Calculated properties

At the r2SCAN level, Rh₂ZnGa (P4/mmm) shows a L* of 76, a CIE 1976 a* coordinate of -1, a CIELAB b* of 0.00 and a chroma (C*_ab) of 1.
According to r2SCAN, YAu₂Al₂ (P4/nmm) has a L* of 75, a CIE 1976 a* coordinate of 7, a CIELAB b* of 4 and a chroma (C*_ab) of 8.